Simulation summary

ordered SnSe₁.₅S₀.₅ (space group #166) / r2SCAN+rVV10 / layer ionisation energy: 6.44 eV / layer electron affinity: 5.34 eV / layer thickness between outermost nuclei: 3.19 Å / layer strain when freed: -0.2 % / layer spacing in the crystal: 6.28 Å / shortest contact between layers: 3.80 Å